DFT results

We ran r²SCAN+U shifted to the HSE06 gap on NbVF6 (P-1) and found that its long-wavelength refractive index is 1.81, its high-frequency dielectric constant is 3.27, its n(589 nm) is 1.94, its optical anisotropy Δn in the long-wavelength limit is 0.078, its Δn(589 nm) is 0.517 and its direct-transition absorption onset at α = 1 × 10⁴ cm⁻¹ is 1.82 eV.

When K₃Y₃ZrS₈ (R3̄m) is calculated with r²SCAN+rVV10 shifted to the HSE06 gap, the long-wavelength refractive index is 2.21, the high-frequency dielectric constant is 4.87, the n(589 nm) is 2.34, the optical anisotropy Δn in the long-wavelength limit is 0.149, the Δn(589 nm) is 0.198 and the reciprocal dispersive power is 11.

We ran r²SCAN shifted to the HSE06 gap on ThZrGe₂O₈ (I4̄m2) and found that its long-wavelength refractive index is 1.91, its high-frequency dielectric constant is 3.65, its n(589 nm) is 1.94, its optical anisotropy Δn in the long-wavelength limit is 0.074, its Δn(589 nm) is 0.076 and its reciprocal dispersive power is 46.

We ran r²SCAN+rVV10 shifted to the HSE06 gap on Rb₂Tl₃GaBr₆ (C2/m) and found that its long-wavelength refractive index is 2.01, its high-frequency dielectric constant is 4.02, its n(589 nm) is 2.10, its optical anisotropy Δn in the long-wavelength limit is 0.017, its Δn(589 nm) is 0.018 and its reciprocal dispersive power is 14.

We ran r²SCAN+U+rVV10 shifted to the HSE06 gap on Cs₂MnBr₄Cl₂ (I4/mmm) and found that its long-wavelength refractive index is 2.17, its high-frequency dielectric constant is 4.73, its n(589 nm) is 2.26, its optical anisotropy Δn in the long-wavelength limit is 0.263, its Δn(589 nm) is 0.365 and its direct-transition absorption onset at α = 1 × 10⁴ cm⁻¹ is 1.40 eV.

When C₂₀H₁₄N₂ (P1̄) is calculated with r²SCAN+rVV10 shifted to the HSE06 gap, the long-wavelength refractive index is 1.89, the high-frequency dielectric constant is 3.57, the n(589 nm) is 1.97, the optical anisotropy Δn in the long-wavelength limit is 0.673, the Δn(589 nm) is 0.801 and the reciprocal dispersive power is 13.

When C₈H₆CrO₄ (P1̄) is calculated with r²SCAN+rVV10 shifted to the HSE06 gap, the long-wavelength refractive index is 1.90, the high-frequency dielectric constant is 3.61, the n(589 nm) is 1.97, the optical anisotropy Δn in the long-wavelength limit is 0.083, the Δn(589 nm) is 0.085 and the reciprocal dispersive power is 18.

When Y₃AuO₆ (P1̄) is calculated with r²SCAN shifted to the HSE06 gap, the long-wavelength refractive index is 2.09, the high-frequency dielectric constant is 4.36, the n(589 nm) is 2.14, the optical anisotropy Δn in the long-wavelength limit is 0.266, the Δn(589 nm) is 0.313 and the reciprocal dispersive power is 26.

We ran r²SCAN+rVV10 shifted to the HSE06 gap on RbCdAs (P63/mmc) and found that its long-wavelength refractive index is 3.28, its high-frequency dielectric constant is 10.8, its n(589 nm) is 2.84, its optical anisotropy Δn in the long-wavelength limit is 1.447, its Δn(589 nm) is 0.540 and its direct-transition absorption onset at α = 1 × 10⁴ cm⁻¹ is 0.49 eV.

When La3AsO3 (R-3) is calculated with r²SCAN shifted to the HSE06 gap, the long-wavelength refractive index is 2.48, the high-frequency dielectric constant is 6.16, the n(589 nm) is 2.55, the optical anisotropy Δn in the long-wavelength limit is 0.028, the Δn(589 nm) is 0.265 and the direct-transition absorption onset at α = 1 × 10⁴ cm⁻¹ is 1.49 eV.

We ran r²SCAN+rVV10 shifted to the HSE06 gap on Cs₂RuBr₅Cl (I4mm) and found that its long-wavelength refractive index is 2.04, its high-frequency dielectric constant is 4.16, its n(589 nm) is 2.21, its optical anisotropy Δn in the long-wavelength limit is 0.036, its Δn(589 nm) is 0.085 and its direct-transition absorption onset at α = 1 × 10⁴ cm⁻¹ is 2.62 eV.

When MnV₂O₆ (C2/c) is calculated with r²SCAN+U shifted to the HSE06 gap, the long-wavelength refractive index is 2.16, the high-frequency dielectric constant is 4.69, the n(589 nm) is 2.33, the optical anisotropy Δn in the long-wavelength limit is 0.199, the Δn(589 nm) is 0.316 and the direct-transition absorption onset at α = 1 × 10⁴ cm⁻¹ is 2.73 eV.